DFT results

Task: estimate the r2SCAN meta-GGA result for the (610) surface of Zr6RuO (Pmc21).
Answer: surface energy per unit area 1.62 J m-2

Q: What does GGA-PBEsol give for the (110) surface of TaCu2Al (P4mm) (9.9 Å film)?
A: The surface energy per unit area is 2.14 J m-2.

Q: What does r2SCAN+SOC give for trigonal AlN$_{4}$NbW$_{2}$(11$\bar{2}$0) (P3m1) (t$_{film}$ = 4.5 Å) (remark: doubtful: it includes the strain energy of another functional's geometry)?
A: The surface energy per unit area is 1.55 J m-2.

Task: estimate the r2SCAN+rVV10 result for orthorhombic Nb$_{2}$O$_{6}$Pb(011) (Amm2).
Answer: surface energy per unit area 0.87 J m-2

Task: estimate the r2SCAN meta-GGA result for orthorhombic BiO$_{7}$Ru$_{2}$(010) (I2$_{1}$2$_{1}$2$_{1}$) (remark: perhaps lowered by a distortion).
Answer: surface energy per unit area 0.39 J m-2

Task: estimate the r2SCAN meta-GGA result for the (10-10) surface of Nb4CAs3 (P63/mmc).
Answer: surface energy per unit area 2.13 J m-2

Task: estimate the DFT-LDA result for rhombohedral CoCu$_{3}$Pt$_{3}$(11$\bar{2}$0) (R3m) (t$_{film}$ = 5.3 Å) (remark: doubtful: it includes the strain energy of another functional's geometry).
Answer: surface energy per unit area 2.57 J m-2

Q: What does GGA-PBEsol give for rhombohedral Ag$_{15}$Na$_{2}$Sr$_{2}$(01$\bar{1}$5) (R$\bar{3}$m)?
A: The surface energy per unit area is 0.88 J m-2.

Task: estimate the r2SCAN meta-GGA result for rhombohedral Li$_{2}$Mg$_{3}$Si$_{2}$(01$\bar{1}$5) (R3m).
Answer: surface energy per unit area 0.82 J m-2

Task: estimate the r2SCAN meta-GGA result for hexagonal Pb$_{3}$SiZr$_{5}$(10$\bar{1}$0) (P6$_{3}$/mcm).
Answer: surface energy per unit area 1.29 J m-2

Task: estimate the r2SCAN meta-GGA result for cubic BCa$_{3}$Sb(110) (Pm$\bar{3}$m).
Answer: surface energy per unit area 0.62 J m-2

Q: What does r2SCAN+rVV10 give for tetragonal RbSn$_{2}$Tl$_{2}$(100) (I4/mmm)?
A: The surface energy per unit area is 0.48 J m-2.

Task: estimate the r2SCAN+rVV10 result for the (103) surface of MgGeP2 (I-42d).
Answer: surface energy per unit area 1.00 J m-2

Q: What does r2SCAN meta-GGA give for orthorhombic B$_{4}$V(101) (Immm)?
A: The surface energy per unit area is 2.21 J m-2.

Q: What does r2SCAN meta-GGA give for orthorhombic H$_{6}$Li$_{3}$Rh(001) (Pnma) (outermost layer H, subsurface Li, 2 H and Rh)?
A: The surface energy per unit area is 0.47 J m-2.

Task: estimate the r2SCAN meta-GGA result for orthorhombic Ni$_{4}$PdPt(010) (Pmm2).
Answer: surface energy per unit area 2.19 J m-2